Calculated properties

We ran r²SCAN+U ΔSCF on Al2Ca2O7Si in P21, monoclinic and found that its ΔE_Stokes(Ce³⁺) is 0.32 eV.